Calculated properties

Ca1 S4 Sc2 Y1 (space group P2/m); r2SCAN meta-GGA; imaginary part of the interband dielectric function at 3 eV: 0.76; imaginary part of the interband dielectric function at 5 eV: 4.3
Cu2 Mg1 Si1 (space group Cmcm); r2SCAN meta-GGA (remark: metallic, and in good metals electrons carry most of the heat); B/G ratio: 2.73; speed of longitudinal sound waves: 5.11 km s⁻¹; transverse sound velocity: 2.54 km s⁻¹; average elastic wave velocity v_m: 2.85 km s⁻¹; Debye temperature T_D: 349 K; κ_min: 0.96 W m-1 K-1
Ba2 N2 O11 Ti6 (space group Cm); r2SCAN meta-GGA; 2p-projected electron count per N site in the occupied bands: 4.1; centre of gravity of the occupied N 2p states with respect to the top of the valence band: -1.79 eV
SrZr₀.₇₅Hf₀.₂₅O₃ (space group Pnma), chemically disordered alloy; r2SCAN meta-GGA; mixing energy: 0.2 meV per atom; ΔH_mix/[x(1 − x)]: 0.005 eV per shared site; mass per unit volume: 5.97 g/cm3; departure of the cell volume from Vegard's law (positive if larger): 0.0 %
LiCd2InSe2S2 (space group Fmm2); rMS-RPBEl; mean atomic volume: 26.8 Å^3/atom
MnPdAl (space group P63/mmc), double counting: fixed, kelvin: 600; PBEsol+DMFT at 600 K with a fixed double counting; smaller of the magnetic-ion shares of the valence and conduction band edge states in DMFT, taken as 0 when no gap exists or a wide band sets it: 0.00 %
calcium-ferrite-type CaGa₂O₄ (space group Pnma), hole transport; r²SCAN + spin-orbit coupling; maximum power factor divided by relaxation time at 300 K: 16 ×10¹⁰ W/(m K² s); maximum power factor divided by relaxation time at 600 K: 22 ×10¹⁰ W/(m K² s)
Al1 Cr1 Cu1 (space group I4mm); DFT (PBEsol) (remark: not the ground state; doubtful); mean atomic volume: 12.3 Å^3/atom
Ge6 Nb2 Ti1 (space group C222); r2SCAN meta-GGA; colour parameter L*: 80; a* coordinate in CIELAB color space: 0.00; CIELAB b*: 1; chroma C*: 1
F7 Th1 Tl3 (space group Cmcm); r2SCAN meta-GGA; root-mean-square displacement of Tl along one axis at 298 K: 0.161 Å; root-mean-square displacement of Th along one axis at 298 K: 0.090 Å; root-mean-square displacement of F along one axis at 298 K: 0.150 Å
La1 O9 Sr2 V3 (space group C2/m); r²SCAN+U; single-crystal elastic constant C46: -2.2 GPa
Br1 Cl5 K6 (space group C2/m); HSE06 hybrid DFT; calculated bandgap energy: 6.28 eV
CsKH2I4 (space group I422); HSE06 hybrid DFT; calculated bandgap energy: 4.66 eV
Ti3Ni4Sb4 (space group I-42m), at 300 K; r2SCAN meta-GGA; κ_L: 11 W m-1 K-1; phonon thermal conductivity of the isotopically pure crystal: 11 W m-1 K-1; κ_L at 100 nm grain size: 5.2 W m-1 K-1; lattice thermal diffusivity: 5.4 mm²/s; C_V/V: 2.09 MJ/(m³ K); heat-capacity-weighted anharmonic phonon linewidth as a percentage of frequency: 0.51
C₂₁H₁₄FIO₂S (space group P1̄); r²SCAN+rVV10; 3p-projected electron count per S site in the occupied bands: 2.7; centre of gravity of the occupied S 3p states with respect to the top of the valence band: -5.45 eV; 5p-projected electron count per I site in the occupied bands: 5.0; centre of gravity of the occupied I 5p states with respect to the top of the valence band: -2.08 eV; 2p-projected electron count per F site in the occupied bands: 5.3; centre of gravity of the occupied F 2p states with respect to the top of the valence band: -6.44 eV
perovskite NdRhO₃; r2SCAN meta-GGA; first moment of the normalized neodymium partial phonon density of states: 140 cm⁻¹; first moment of the normalized rhodium partial phonon density of states: 237 cm⁻¹; first moment of the normalized oxygen partial phonon density of states: 428 cm⁻¹
Cu5O2(AsO4)2 (space group P-1); r2SCAN meta-GGA; upper limit of the phonon spectrum: 869 cm⁻¹; highest zone-centre LO frequency: 869 cm⁻¹; mean vibrational frequency: 362 cm⁻¹; Debye temperature from the mean phonon frequency: 695 K; widest phononic band gap: 69 cm⁻¹; energy of zero-point lattice vibrations: 67.4 meV per atom
In1 S3 Sc1 (space group Cmc2₁); HSE06 hybrid DFT; calculated E_g^dir: 2.74 eV
MgHgTe2 (space group R3m); r²SCAN+rVV10; electric field gradient V_zz at Mg: 0.188 ×10²¹ V/m²; electric field gradient asymmetry η at the magnesium nucleus: 0.00; absolute value of the nuclear quadrupole coupling constant of magnesium: 0.904 MHz; highest pure quadrupole resonance frequency of magnesium: 0.271 MHz
amorphous SiBOx (Si:B = 70:30); r²SCAN with HSE06's shift (remark: a learned potential made the glass); calculated E_g (Tauc): 8.363 eV; n(633 nm): 1.463
Ce1 F8 Li2 Pu1 (space group I4̄); HSE06 hybrid DFT; calculated E_g^dir: 3.71 eV
Mg2 P4 Si1 Sn1 (space group I4̄); PET-OMat-S (machine-learned potential); mean atomic volume: 23.3 Å^3/atom
Cr1 Li1 Mo2 O8 (space group P1̄); r²SCAN+U (remark: without LO-TO splitting); highest-frequency Γ mode without LO–TO splitting: 994 cm⁻¹
wolframite-type MgMoO4 (space group P2/c), interstitial H, in the growth that favours it most; r²SCAN with HSE06 band edges (remark: further charges may be stable); midgap formation energy: -0.68 eV
nickel(II) telluride, freestanding sheet, two monolayers in the same orientation, tellurium above nickel; vdW-DF2 (remark: doubtful); work function: 5.00 eV
Al1 Ca1 Cl7 Ge1 (space group P3); r²SCAN+rVV10; calculated bandgap energy: 4.98 eV
CsPbF₃(100) covered by SrTe(100); r²SCAN+rVV10 with HSE06 band edges; valence band offset of SrTe with respect to CsPbF₃: 1.80 eV; conduction band offset of SrTe with respect to CsPbF₃: 1.23 eV
CsMgVCl6 (space group C2); r²SCAN+U+rVV10; electron DOS effective mass: 4.9 m_e; conduction-band effective DOS at 300 K: 2.8e+20 cm^-3; energy difference from the first conduction band to the next with the same spin: 1.47 eV; separation between the spin-up and spin-down conduction band minima: 1.21 eV; hole eff. mass: 17 m_e; m_h* (DOS): 12 m_e
Bi1 Cu1 S4 Zr1 (space group Imma); r2SCAN meta-GGA; absolute value of the nuclear quadrupole coupling constant of copper: 6.34 MHz; highest pure quadrupole resonance frequency of copper: 3.30 MHz; electric field gradient V_zz at Zr: -4.37 ×10²¹ V/m²; electric field gradient asymmetry η at the zirconium nucleus: 0.36; absolute value of the nuclear quadrupole coupling constant of zirconium: 18.6 MHz; highest pure quadrupole resonance frequency of zirconium: 5.44 MHz
HgZnTe (Hg content 88.6%) (space group F4̄3m), chemically disordered alloy; r²SCAN+rVV10; average first-neighbour Hg–Te interatomic distance: 2.82 Å; average first-neighbour Zn–Te interatomic distance: 2.65 Å
Br1 Cl1 Lu2 S2 (space group Pmm2); HSE06 hybrid DFT; calculated E_g^dir: 3.83 eV; calculated band gap with SOC: 3.76 eV
Sr3AuSn3 (space group C2/m); r2SCAN meta-GGA; closest Au–Sn contact distance: 2.83 Å; distance between nearest tin atoms: 2.93 Å; closest Sr–Sn contact distance: 3.37 Å